Calculated properties

When C24H20BNa (space group I-42m) is calculated with r2SCAN and r2SCAN+rVV10 (remark: signs depend on the cell's orientation), the r63^ion is 0.29 pm/V and the r41^ion is 0.17 pm/V.